PET-MAD-S 1.6 (machine-learned potential) gives Pd4Sr2As3Sb (space group P-4m2) a shear modulus (Hill average) of 27.97 GPa, a Young's modulus (Hill average) of 76.00 GPa, an elastic constant C11 of 128.9 GPa, an elastic constant C12 of 53.73 GPa, an elastic constant C13 of 80.74 GPa and an elastic constant C33 of 123.2 GPa. HSE06 gives GaInAl2P3Sb (space group Amm2) a shear modulus (Hill average) of 42.09 GPa, a Young's modulus (Hill average) of 106.2 GPa, an energy of mixing from In3GaP3Sb and Al3GaP3Sb in the Amm2 structure of -10.16 meV/atom, a Poisson's ratio (Hill average) of 0.262, a Vickers hardness (empirical estimate) of 6.356 GPa and a longitudinal speed of sound in a polycrystal of 5.733 km/s. PBEsol gives AlCdLiS3 (space group Cm) a shear modulus (Hill average) of 19.26 GPa, a Young's modulus (Hill average) of 51.14 GPa, a Poisson's ratio (Hill average) of 0.328, a longitudinal speed of sound in a polycrystal of 4.856 km/s and a transverse speed of sound in a polycrystal of 2.459 km/s. PBEsol gives SnMgAgNaS4 (space group I-4) a shear modulus (Hill average) of 12.48 GPa, a Young's modulus (Hill average) of 34.36 GPa, an elastic constant C11 of 52.41 GPa, an elastic constant C12 of 42.62 GPa and an elastic constant C13 of 40.73 GPa. PET-OMAD-S (machine-learned potential) gives HfZrO4 (space group I41/a) a shear modulus (Hill average) of 76.66 GPa, a Young's modulus (Hill average) of 201.7 GPa, an elastic constant C11 of 458.4 GPa, an elastic constant C12 of 120.5 GPa, an elastic constant C13 of 61.08 GPa and an elastic constant C33 of 293.4 GPa. PBEsol gives CdLi2SiSe2STe (space group Cm) a shear modulus (Hill average) of 14.81 GPa, a Young's modulus (Hill average) of 39.26 GPa, a highest zone-centre vibration of the computed cell of 488.3 cm⁻¹, an energy of mixing from Li2CdSiSe3Te and Li2CdSiS3Te in the Cm structure of -3.737 meV/atom, a Poisson's ratio (Hill average) of 0.326 and a longitudinal speed of sound in a polycrystal of 3.733 km/s. PET-OMat-S (machine-learned potential) gives K2NaI3 (space group Immm) a shear modulus (Hill average) of 6.00 GPa, a Young's modulus (Hill average) of 15.31 GPa, a Poisson's ratio (Hill average) of 0.276, a longitudinal speed of sound in a polycrystal of 2.486 km/s, a transverse speed of sound in a polycrystal of 1.383 km/s and an elastic Debye temperature of 131.4 K. PET-OMat-S (machine-learned potential) gives SnAl4SiTe2 (space group I-4) a shear modulus (Hill average) of 24.38 GPa, a Young's modulus (Hill average) of 62.17 GPa, an elastic constant C11 of 68.62 GPa, an elastic constant C12 of 35.19 GPa, an elastic constant C13 of 34.21 GPa and an elastic constant C33 of 69.78 GPa. PBEsol predicts that InCrCu2O4 (space group C2/m) (remark: not the ground state) has a shear modulus (Hill average) of 44.58 GPa, a Young's modulus (Hill average) of 121.8 GPa, a highest zone-centre vibration of the computed cell of 714.0 cm⁻¹, a largest spin moment on one atom of 2.561 μB, a Poisson's ratio (Hill average) of 0.366 and a longitudinal speed of sound in a polycrystal of 5.871 km/s. PET-OMat-S (machine-learned potential) predicts that AlIr2Mn2Ti2Ge (space group P-4m2) has a shear modulus (Hill average) of 108.3 GPa, a Young's modulus (Hill average) of 277.4 GPa, an elastic constant C11 of 356.4 GPa, an elastic constant C12 of 137.5 GPa, an elastic constant C13 of 139.7 GPa and an elastic constant C33 of 356.0 GPa. PBEsol gives GaCuBr4 (space group I-4) a shear modulus (Hill average) of 6.53 GPa, a Young's modulus (Hill average) of 15.64 GPa, an elastic constant C11 of 13.47 GPa, an elastic constant C12 of 1.81 GPa and an elastic constant C13 of 8.86 GPa. PET-OMat-S (machine-learned potential) predicts that Li2MgSiSe2S2 (space group C2) has a shear modulus (Hill average) of 18.75 GPa, a Young's modulus (Hill average) of 48.59 GPa, a highest zone-centre vibration of the computed cell of 494.9 cm⁻¹, an energy of mixing from MgLi2SiS4 and MgLi2SiSe4 in the I-42m structure of 2.587 meV/atom, a Poisson's ratio (Hill average) of 0.296 and a longitudinal speed of sound in a polycrystal of 4.878 km/s. PET-OMAD-S (machine-learned potential) gives PbGeSi2O8 (space group Immm) a shear modulus (Hill average) of 108.8 GPa, a Young's modulus (Hill average) of 281.0 GPa, a Poisson's ratio (Hill average) of 0.292, a longitudinal speed of sound in a polycrystal of 7.490 km/s, a transverse speed of sound in a polycrystal of 4.061 km/s and an elastic Debye temperature of 631.8 K. MACE-MPA-0 (machine-learned potential) predicts that ThCaRb2Te4 (space group P2/m) has a shear modulus (Hill average) of 14.35 GPa, a Young's modulus (Hill average) of 36.01 GPa, a Poisson's ratio (Hill average) of 0.254, a longitudinal speed of sound in a polycrystal of 2.979 km/s, a transverse speed of sound in a polycrystal of 1.710 km/s and an elastic Debye temperature of 164.9 K. PET-MAD-S 1.6 (machine-learned potential) predicts that Nb5Zr (space group C2/m) has a shear modulus (Hill average) of 19.31 GPa, a Young's modulus (Hill average) of 54.81 GPa, a Poisson's ratio (Hill average) of 0.419, a longitudinal speed of sound in a polycrystal of 4.127 km/s, a transverse speed of sound in a polycrystal of 1.540 km/s and an elastic Debye temperature of 195.4 K. SevenNet-0 (machine-learned potential) predicts that CuPt2Hf (space group I4/mmm) has a shear modulus (Hill average) of 40.18 GPa, a Young's modulus (Hill average) of 113.5 GPa, an elastic constant C11 of 245.5 GPa, an elastic constant C12 of 212.7 GPa, an elastic constant C13 of 180.2 GPa and an elastic constant C33 of 305.1 GPa. PET-MAD-S 1.6 (machine-learned potential) gives AlLiS2 (space group P-3m1) a shear modulus (Hill average) of 43.23 GPa, a Young's modulus (Hill average) of 106.6 GPa, an elastic constant C11 of 165.7 GPa, an elastic constant C12 of 52.42 GPa, an elastic constant C13 of 15.24 GPa and an elastic constant C33 of 118.8 GPa. PET-OMat-S (machine-learned potential) gives Ru3Al5 (space group P4mm) a shear modulus (Hill average) of 35.29 GPa, a Young's modulus (Hill average) of 96.82 GPa, an elastic constant C11 of 217.7 GPa, an elastic constant C12 of 70.80 GPa, an elastic constant C13 of 97.72 GPa and an elastic constant C33 of 165.8 GPa. PET-MAD-S 1.6 (machine-learned potential) predicts that Pd6LaTe2 (space group I4mm) has a shear modulus (Hill average) of 20.53 GPa, a Young's modulus (Hill average) of 57.06 GPa, an elastic constant C11 of 111.3 GPa, an elastic constant C12 of 63.76 GPa, an elastic constant C13 of 75.76 GPa and an elastic constant C33 of 125.6 GPa. PET-OMAD-S (machine-learned potential) predicts that Sn3Ge3Pb2 (space group R3m) has a shear modulus (Hill average) of 18.56 GPa, a Young's modulus (Hill average) of 48.53 GPa, an elastic constant C11 of 70.20 GPa, an elastic constant C12 of 29.83 GPa, an elastic constant C13 of 25.61 GPa and an elastic constant C33 of 75.63 GPa. PET-OMat-S (machine-learned potential) predicts that Pb3HgSe4 (space group P4/mmm) has a shear modulus (Hill average) of 21.01 GPa, a Young's modulus (Hill average) of 54.75 GPa, an elastic constant C11 of 72.32 GPa, an elastic constant C12 of 42.86 GPa, an elastic constant C13 of 23.25 GPa and an elastic constant C33 of 93.62 GPa. PET-OMat-S (machine-learned potential) predicts that NiPt2Zr3Si3 (space group P3m1) (in the Ti3Pt2NiSi3 lattice) has a shear modulus (Hill average) of 85.77 GPa, a Young's modulus (Hill average) of 229.9 GPa, an elastic constant C11 of 348.5 GPa, an elastic constant C12 of 183.5 GPa, an elastic constant C13 of 183.3 GPa and an elastic constant C33 of 365.8 GPa. MACE-MPA-0 (machine-learned potential) predicts that PtMn5C2 (space group Immm) (remark: doubtful: the cell is unstable against strain in DFT) has a shear modulus (Hill average) of 102.0 GPa, a Young's modulus (Hill average) of 262.6 GPa, a Poisson's ratio (Hill average) of 0.287, a longitudinal speed of sound in a polycrystal of 5.818 km/s, a transverse speed of sound in a polycrystal of 3.180 km/s and an elastic Debye temperature of 487.5 K. PET-MAD-S 1.6 (machine-learned potential) predicts that InGaBiAs (space group P-4m2) (2 + 2 superlattice) has a shear modulus (Hill average) of 24.31 GPa, a Young's modulus (Hill average) of 62.15 GPa, an elastic constant C11 of 79.59 GPa, an elastic constant C12 of 24.75 GPa, an elastic constant C13 of 35.81 GPa and an elastic constant C33 of 68.50 GPa. SevenNet-0 (machine-learned potential) gives Ge2SnTe4 (space group C2/m) a shear modulus (Hill average) of 11.43 GPa, a Young's modulus (Hill average) of 30.35 GPa, a Poisson's ratio (Hill average) of 0.327, a longitudinal speed of sound in a polycrystal of 2.772 km/s, a transverse speed of sound in a polycrystal of 1.404 km/s and an elastic Debye temperature of 148.1 K. MACE-MPA-0 (machine-learned potential) predicts that Sn2In7 (space group P-31m) has a shear modulus (Hill average) of 3.80 GPa, a Young's modulus (Hill average) of 10.97 GPa, an elastic constant C11 of 41.23 GPa, an elastic constant C12 of 29.64 GPa, an elastic constant C13 of 26.60 GPa and an elastic constant C33 of 43.77 GPa. PET-MAD-S 1.6 (machine-learned potential) predicts that SrBaSeTe (space group R3m) has a shear modulus (Hill average) of 22.51 GPa, a Young's modulus (Hill average) of 56.18 GPa, an elastic constant C11 of 65.20 GPa, an elastic constant C12 of 20.06 GPa, an elastic constant C13 of 26.08 GPa and an elastic constant C33 of 59.40 GPa. PET-OMAD-S (machine-learned potential) predicts that BaLaRh2Ge2 (space group P4mm) has a shear modulus (Hill average) of 25.98 GPa, a Young's modulus (Hill average) of 67.94 GPa, an elastic constant C11 of 114.8 GPa, an elastic constant C12 of 38.40 GPa, an elastic constant C13 of 40.67 GPa and an elastic constant C33 of 72.10 GPa. MACE-MPA-0 (machine-learned potential) predicts that In3HfN4 (space group Pm-3m) has a shear modulus (Hill average) of 69.83 GPa, a Young's modulus (Hill average) of 182.9 GPa, a highest zone-centre vibration of the computed cell of 399.7 cm⁻¹, an energy of mixing from HfN and InN in the Fm-3m structure of 120.8 meV/atom, a Poisson's ratio (Hill average) of 0.310 and a longitudinal speed of sound in a polycrystal of 5.217 km/s. LDA gives Ba3AsClBr2 (space group P4/mmm) (in the Sr3AsClBr2 lattice) a shear modulus (Hill average) of 19.14 GPa, a Young's modulus (Hill average) of 52.31 GPa, an elastic constant C11 of 165.4 GPa, an elastic constant C12 of 16.92 GPa and an elastic constant C13 of 14.66 GPa. PET-OMat-S+D3(BJ) (machine-learned potential) predicts that InAlSc4N6 (space group Cmmm) has a shear modulus (Hill average) of 143.2 GPa, a Young's modulus (Hill average) of 347.0 GPa, a highest zone-centre vibration of the computed cell of 624.2 cm⁻¹, a Poisson's ratio (Hill average) of 0.212, a longitudinal speed of sound in a polycrystal of 8.787 km/s and a transverse speed of sound in a polycrystal of 5.314 km/s. PBEsol gives Cd3BeS4 (space group P-43m) a shear modulus (Hill average) of 24.32 GPa, a Young's modulus (Hill average) of 65.28 GPa, an elastic constant C11 of 89.09 GPa, an elastic constant C12 of 58.89 GPa and an elastic constant C44 of 33.48 GPa.